Calculated properties

tetragonal CuAu6In2 in P42/mnm, #136 by DFT (r2SCAN) → imaginary dielectric function ε2 (interband only) at 3 eV 7.0, imaginary dielectric function ε2 (interband only) at 5 eV 4.8
cubic Mn2Sb2O7 (manganese pyroantimonate) in Fd-3m, #227, neutral O-site vacancy (4-fold site), 44-atom supercell by PBEsol+DMFT (remark: not the ground state) → largest long-lived d-shell local moment in the paramagnetic state 4.888 μB, maximum instantaneous local moment of a d shell 4.899 μB
trigonal Co4Pd3Ni3 in P3m1, #156, Zn substituting for Pd (site 3 of 3), doped with 16.7% zinc by DFT (r2SCAN) → density of states N(E) averaged over approximately EF ± 0.4 eV 0.944 states/eV per atom, spin polarization near the Fermi level -67.86 %, net spin magnetisation per cell 21.49 μB, maximum site-projected spin moment 2.125 μB
Mg3RhIn in Cmcm by DFT (r2SCAN) → resistivity–mean free path product along the worst axis 25.6 ×10⁻¹⁶ Ω m²
rhombohedral Ca4PtO6 in R-3c, #167 by DFT (r2SCAN) → mean atoms-in-molecules (AIM) charge on Ca 1.57 e, mean atoms-in-molecules (AIM) charge on Pt 1.42 e, mean atoms-in-molecules (AIM) charge on O -1.28 e
cubic HfNbMo4 in F-43m, #216 by DFT (r2SCAN) → R at λ = 450 nm 64 %, R at λ = 550 nm 64 %, R at λ = 633 nm 63 %, R at λ = 650 nm 63 %
SiPI in Pca21 by hybrid DFT (HSE06) → calculated band-gap energy 2.88 eV
VMoIr10 in Imm2 by DFT (r2SCAN) → density of states N(E) averaged over approximately EF ± 0.4 eV 0.819 states/eV per atom
rhombohedral Mg2Zn5S7 in R3m, #160 by hybrid DFT (HSE06) → calculated band-gap energy 3.43 eV
cubic LaSe(100)/sillenite-type Bi12SiO20(100) junction by r²SCAN+rVV10 (remark: this method failed a lab check: work of separation) → work of interfacial separation 1.92 J/m²
orthorhombic La3Cu2Zn3 in Cmcm, #63 by DFT (r2SCAN) → zinc 3d occupation number per atom 9.9, band center ε_3d − EF of occupied Zn states -7.35 eV
In0.1Sc0.9TaO4 in P2/c, #13, chemically disordered alloy by DFT (r2SCAN) → ΔH_mix 1.0 meV/atom, regular solution parameter Ω 0.068 eV per shared site, calculated density 7.03 g cm⁻³, excess volume over the linear Vegard interpolation between end members 0.0 %